Simulation summary

formula  space group  theory  net moment [μB/atom]
S3 Sn2 Tl2  C2/c, monoclinic  r2SCAN+rVV10  0.00
ZrRu3C  Pm-3m  r2SCAN  0.00